First-principles data

GFN1-xTB (tight binding) gives 3R-MoSe2 (R3m) (+1.5% uniaxial strain along [1-100], other dimensions held) a lowest optical phonon at the zone centre (negative if imaginary) of 128.3 cm⁻¹.